First-principles data

tetragonal AgPd9Sb2 (space group P4/mmm, tetragonal) / DFT (r2SCAN) / Pd 4d partial density of states at the Fermi level per eV per Pd atom: 0.48 / Ag 4d partial density of states at the Fermi level per eV per Ag atom: 0.088 / Sb 5s partial density of states at the Fermi level per eV per Sb atom: 0.063 / Sb 5p partial density of states at the Fermi level per eV per Sb atom: 0.23
Ba3NF3 (space group P21/m) / r2SCAN + spin-orbit coupling (remark: The undoped crystal's own electrons and holes change the coefficient by 10 μV/K or more up to 10¹⁸ per cm³ at 900 K, and the second set's often at heavier doping and lower temperature too. Those values hang on the gap, and on giving electrons and holes the same relaxation time. r2SCAN usually makes a gap too narrow. HSE06 gives these bands a gap of 2.27 eV) / intrinsic carrier conc. (T = 900 K): 2.9e+16 cm^-3
trigonal TiUAlO6 (space group P-31c, trigonal) / r2SCAN+U / valence-band separation Ev1 − Ev2 within the VBM spin channel: 0.63 eV
monoclinic Ir5Co (space group C2/m, monoclinic) / DFT (r2SCAN) / average QTAIM charge of Co: 0.54 e / average QTAIM charge of Ir: -0.11 e
glassy Si–Te–Se (18 at.% Si, 69 at.% Te and 13 at.% Se) / r2SCAN with HSE06's shift (remark: a learned potential made the glass) / refractive index at 1550 nm: 3.721
tetragonal BiBaSe2F (space group P4/nmm, tetragonal), vacant fluorine site (Va_{F}), Δμ at the growth limit of lowest defect ΔHf / r2SCAN+rVV10 with HSE06 band edges (remark: By its imaginary polar vibration the perfect crystal would distort at 0 K, and these numbers are for the undistorted form) / energy of formation for net charge +1 with the electron chemical potential at the VBM: -0.74 eV / energy of formation for net charge 0 with the electron chemical potential at the VBM: 0.30 eV
rhombohedral MoMn2CaBa4O12 (space group R3m, rhombohedral) / r2SCAN+U / valence-band separation Ev1 − Ev2 within the VBM spin channel: 0.01 eV
chalcopyrite CdGeAs2 (space group I-42d, tetragonal) / DFT (r2SCAN) / Hill-averaged shear modulus GH: 30.85 GPa / VRH-averaged elastic modulus E: 79.25 GPa / elastic stiffness coefficient c11: 92.31 GPa / elastic stiffness coefficient c12: 45.99 GPa / elastic stiffness coefficient c13: 48.63 GPa / elastic stiffness coefficient c33: 81.16 GPa [experiment: shear modulus 28 GPa, Young's modulus 74 GPa, C11 98 GPa (single crystal), C12 59.6 GPa (chalcopyrite, single crystal, 290 K, ultrasonic wave velocity), C13 59.6 GPa (single crystal), C33 86.6 GPa (single crystal)]